wolframite-type GaTaO4, biaxially strained by -2% in the (010) plane | PBEsol | E(ε) − E(0) 9.627 meV per atom | average in-plane stress (σxx + σyy)/2 (tensile > 0) -7.294 GPa
rhombohedral Ca3CoIrO6 in No. 167, (10-11) facet, outermost layer O, subsurface CaCo and, on the other side, outermost layer Ca, subsurface O | r²SCAN | average surface energy 1.24 J m-2 | average of the principal surface stresses (mean of both faces, tension positive) 1.1 N/m
Ir4Si5 in P21/m, at 600 K | r²SCAN | force from third-order IFCs as % of that from second-order IFCs at classical thermal displacements 20 | Γ_4ph as a percentage of Γ_total for heat-carrying phonons 9 | percentage of lattice thermal conductivity from wave-like tunnelling 8
orthorhombic ZrNb14W in No. 65 | r²SCAN | density of states at the Fermi energy including spin-orbit interaction 1.36 per eV per atom | cohesive energy per atom with spin-orbit coupling (SOC) 6.35 eV atom⁻¹
orthorhombic Rh2PtGe in No. 63 | r²SCAN | magnetic polarization J 0.17 T | spin polarization at the Fermi level -20 %
rhombohedral Na6OCl4 in No. 167 | r2SCAN shifted to the HSE06 gap | refractive index perpendicular to the c axis at 589 nm 1.60 | index of refraction for c-polarized light (589 nm) 1.59
Ba6IrAu3 in P21/c | r²SCAN | mean atomic volume 39.7 Å^3/atom
rhombohedral NaBa3NbS6 in No. 167 | r2SCAN+rVV10 shifted to the HSE06 gap | calculated blueshift of the absorption onset from the bandgap 0.02 eV | photon energy at which the direct absorption coefficient reaches 10 μm⁻¹ 2.06 eV | direct optical absorption coefficient α at λ = 589 nm 14 per μm | ideal solar cell efficiency for a 0.5 μm thick absorber with direct absorption only 25.9 %
monoclinic Cs3Y(PO4)2 in No. 4, yttrium-on-cesium antisite defect (Y_Cs), Wyck. 2a, frac. coords. 0.33 0.6 0.96 | r2SCAN with HSE06 band edges (remark: further charges may be stable) | zero-phonon line (ZPL) for hole capture at q = +1 4.85 eV | structural relaxation energy after a defect of charge +1 captures a hole 1.17 eV | avg. phonon energy (h⁺ capture at q = +1) 44 meV | classical hole capture barrier (q = +1) 2.89 eV | emission peak energy for radiative hole capture in charge state +1 3.68 eV | PL band width W(300 K) for hole capture by the +1 state 0.64 eV
orthorhombic La2GdMg3Rh2Pt in No. 38 | r²SCAN | size of the spin moment per gadolinium atom with spin-orbit interaction included 7.10 μ_B | net spin moment μS from a spin-orbit calculation 7.40 μB per formula unit
tetragonal HfZr2Al in No. 139 | PET-MAD-S 1.6 (machine-learned potential) (remark: without LO-TO splitting) | highest optical phonon frequency at Γ 242 cm⁻¹
trigonal AgNiScF6 in No. 163 | r2SCAN+U | electric field gradient Vzz at Ag -0.35 ×10²¹ V/m² | electric field gradient asymmetry η at the silver nucleus 0.00 | electric field gradient Vzz at Ni 0.39 ×10²¹ V/m² | electric field gradient asymmetry η at the nickel nucleus 0.00 | magnitude of e²qQ/h at the Ni site 1.53 MHz | highest-frequency Ni NQR line 0.765 MHz
monoclinic Ca3PtAl3 in No. 12 | r²SCAN | E_f -0.58 eV atom⁻¹
tetragonal Sr2PdAl7 in No. 115 | r²SCAN | intensity reflection coefficient at 450 nm 59 % | intensity reflection coefficient at 550 nm 59 % | intensity reflection coefficient at 633 nm 59 % | intensity reflection coefficient at 650 nm 59 %
triclinic Cu2HgSiS2TeSe in No. 1, biaxially strained by -4.5% in the (001) plane | HSE06 | mean atomic volume 21.5 Å^3/atom
triclinic AgSi23O48 in No. 1 | r²SCAN | E_f -2.81 eV atom⁻¹
monolayer Bi2Se3 on HfTe2 | r2SCAN+rVV10 | ideal work of separation (unrelaxed) 0.238 J m-2 | sheet-to-surface distance 3.463 Å | WF of the contact 4.871 eV | vacuum level shift on adding the 2D layer 0.094 eV
orthorhombic CsRbMgCd2Te4 in No. 46, (321) facet | r2SCAN+rVV10 | surface energy 0.33 J m-2
rhombohedral PbRe2O6 in No. 166, spin polarization neglected | r²SCAN | mean atomic volume 13.1 Å^3/atom
Nb3Ru2Mo4 in P-3m1 | HSE06 (remark: doubtful: it includes the strain energy of another functional's geometry) | E_f 0.02 eV atom⁻¹
monoclinic C22H14BrN3 in No. 9 | r2SCAN+rVV10 shifted to the HSE06 gap | photon energy at which the direct absorption coefficient reaches 1 μm⁻¹ 3.17 eV | calculated blueshift of the absorption onset from the bandgap 0.02 eV | photon energy at which the direct absorption coefficient reaches 10 μm⁻¹ 3.17 eV | direct optical absorption coefficient α at λ = 589 nm 0.00 per μm | ideal solar cell efficiency for a 0.5 μm thick absorber with direct absorption only 2.2 %
CaB2C6 in Fmm2 | r²SCAN | electron m* (∥ a) 0.23 m_0 | electron m* (∥ c) 0.26 m_0 | me*[010] 1.1 m_0
orthorhombic NaMn2CrF8 in No. 65 | r2SCAN+U | convex hull distance ΔE_hull 15 meV per atom | crystallographic density Dx 3.66 g/cm3
half-Heusler MnAuSn | r²SCAN | pressure dependence ∂νi/∂P of the highest-frequency vibration 4.0 cm-1/GPa | Grüneisen parameter of the highest-frequency mode 2.30 | minimum mode Grüneisen parameter γ_min (ω ≥ 50 cm-1) 2.0 | bulk modulus 92 GPa
monoclinic Nb7Te12 in No. 12 | r2SCAN+rVV10 | monolayer total magnetic moment 0.33 μB per formula unit | monolayer thickness between outermost atomic centers 10.65 Å | layer strain upon isolation from the bulk 0.0 % | interlayer distance in the bulk crystal 13.99 Å | nearest atom-pair distance across the interlayer gap 3.96 Å
Im-3m Li (100) on P4_2/mnm Ti2N (111) | r2SCAN+rVV10 | work per unit area to separate the interface into two free surfaces 1.98 J m-2 | closest atomic contact across the interface 1.98 Å | contact potential difference (CPD) -1.08 eV
tetragonal MgIr3Al2 in No. 123 | r²SCAN | Ir 5d contribution to N(EF) in states per eV per Ir atom 0.19 | Al 3p contribution to N(EF) in states per eV per Al atom 0.091
tetragonal BaSrCa2As2O in No. 107, in the unit cell of BaSrCa2Sb2O | PBEsol | lowest optical phonon frequency at Γ (imaginary shown as negative) 66.41 cm⁻¹
C2/m Ni3Sn4(001) on Fm-3m Co2MnSn(110) | r2SCAN+rVV10 | work per unit area to separate the interface into two free surfaces 2.46 J m-2 | closest atomic contact across the interface 2.56 Å | contact potential difference (CPD) -0.145 eV
orthorhombic CH3PbNO in No. 62 | HSE06+D3(BJ) (remark: doubtful: it includes the strain energy of another functional's geometry) | E_f 0.07 eV atom⁻¹
La2PoO2 in I4/mmm | r²SCAN | 5d-projected electron count per La site in the occupied bands 1.3 | centroid of the occupied La 5d PDOS (E_VBM = 0) -3.55 eV | 4f-projected electron count per La site in the occupied bands 0.2 | centroid of the occupied La 4f PDOS (E_VBM = 0) -2.87 eV | 6p-projected electron count per Po site in the occupied bands 4.6 | centroid of the occupied Po 6p PDOS (E_VBM = 0) -1.58 eV
BaLaPt8B2 in P6/mmm | r²SCAN | magnitude of e²qQ/h at the La site 92.8 MHz | highest-frequency La NQR line 19.9 MHz | electric field gradient asymmetry η at the boron nucleus 0.00